| Crystal | Method | Remark | Result |
|---|---|---|---|
| TmIn3(110) [Pm-3m]/AgInTe2(110) [I-42d] | r²SCAN+rVV10 | this method failed a lab check: work of separation | interface separation energy 1.33 J/m^2 |
| Pd2Si(0001) [P-62m]/GeO2(110) [P42/mnm] | r²SCAN+rVV10 | this method failed a lab check: work of separation | interface separation energy 1.33 J/m^2 |
| LaCuO2(01-12) [R-3m]/CdS(100) [F-43m] | r²SCAN+rVV10 | - | interface separation energy 0.819 J/m^2; shortest interatomic distance across the interface 2.25 Å; interface dipole potential -0.985 eV |
| ZrSiO4(100) [I41/amd]/InGaO3(0001) [P63/mmc] | r²SCAN+rVV10 | - | interface separation energy 1.08 J/m^2; shortest interatomic distance across the interface 2.10 Å; interface dipole potential 1.40 eV |
| Fm-3m CoSi2(110) on Pnma GdAlO3(001) | r²SCAN+rVV10 | this method failed a lab check: work of separation | interface separation energy 1.81 J/m^2 |
| LiC(112) [Immm]/MoSe2(0001) [P63/mmc], fit 2 | r²SCAN+rVV10 | - | interface separation energy 0.252 J/m^2; shortest interatomic distance across the interface 3.09 Å; interface dipole potential 0.0958 eV |
| TlAgTe(100) [Pnma]/ZnS(100) [F-43m] | r²SCAN+rVV10 | - | interface separation energy 0.55 J/m^2; shortest interatomic distance across the interface 2.57 Å; interface dipole potential -0.42 eV |
| TlF3(010) [Pnma]/Ca4As2O(001) [I4/mmm] | r²SCAN+rVV10 | - | interface separation energy 2.71 J/m^2; shortest interatomic distance across the interface 1.95 Å |
| SiC2N4(100) [Pn-3m]/SrPo(100) [Fm-3m] | r²SCAN+rVV10 | - | interface separation energy 0.63 J/m^2; shortest interatomic distance across the interface 2.50 Å; interface dipole potential 2.59 eV |
| ScPt3(100) [Pm-3m]/CaGeN2(001) [I-42d] | r²SCAN+rVV10 | this method failed a lab check: work of separation | interface separation energy 3.11 J/m^2 |
| I-42d ZnGeAs2(100) on Cmcm Sr3Sn2O7(100) | r²SCAN+rVV10 | - | interface separation energy 0.980 J/m^2; shortest interatomic distance across the interface 1.84 Å; interface dipole potential 2.36 eV |
| NiSb(10-10) [P63/mmc]/TaN(100) [Fm-3m] | r²SCAN+rVV10 | - | interface separation energy 1.37 J/m^2; shortest interatomic distance across the interface 2.82 Å; contact potential difference 1.73 eV |
| C(100) [Fd-3m]/ScAlN2(010) [Pmc21] [wurtzite (10-10)] | r²SCAN+rVV10 | - | interface separation energy 2.70 J/m^2; shortest interatomic distance across the interface 1.53 Å; interface dipole potential 3.49 eV |
| Pnma GeS(001) on Cm ScAl3N4(010) [wurtzite (11-20)] | r²SCAN+rVV10 | - | interface separation energy 0.762 J/m^2; shortest interatomic distance across the interface 1.93 Å; interface dipole potential 0.815 eV |
| Al(111) [Fm-3m]/Ni2In3(0001) [P-3m1] | r²SCAN+rVV10 | - | interface separation energy 1.60 J/m^2; shortest interatomic distance across the interface 2.56 Å; contact potential difference -0.160 eV |
| Ba5Sb4(100) [Cmce]/SnO2(110) [P42/mnm] | r²SCAN+rVV10 | - | interface separation energy 1.90 J/m^2; shortest interatomic distance across the interface 2.39 Å; interface dipole potential -1.70 eV |